DFT results

* WCrAl (space group Pnma): DFT (r2SCAN) unit cell volume (Z = 4) 170.5 Å³